Calculated properties

According to DFT-r2SCAN, RuAl2 in Fm-3m, no. 225 (at the lattice parameters of PtAl2) has a density of electronic states g(E) within roughly 0.2 eV on either side of the Fermi level of 0.412 states/eV per atom, an average Fermi velocity of 7.715 10⁵ m/s, a G_Hill of 42.85 GPa, a polycrystalline Young's modulus (Hill) of 114.3 GPa, a second-order elastic constant C11 of 171.1 GPa and a second-order elastic constant C12 of 86.42 GPa.

At the r²SCAN with HSE06 band edges level, S incorporated on the F sublattice in hexagonal tungsten bronze-type AlF3 (Wyckoff position 16h (0.18, 0.11, 0.53)) (remark: further charges may be stable) shows a (2+/3+) level's depth below the conduction band minimum of 9.16 eV, a (+/2+) level relative to the valence band maximum of 2.67 eV, a (+/2+) level's depth below the conduction band minimum of 7.59 eV, a (0/+) level relative to the valence band maximum of 3.29 eV and a (0/+) level's depth below the conduction band minimum of 6.97 eV.